Formula	Symmetry	Theory	Formation energy per atom [eV atom⁻¹]
Sr<sub>2</sub>Nb<sub>2</sub>O<sub>7</sub> (strontium pyroniobate)	Fd-3m, No. 227	r²SCAN	-3.13
Si<sub>2</sub>PoSe<sub>3</sub>	Cm, No. 8	r²SCAN+rVV10	-0.30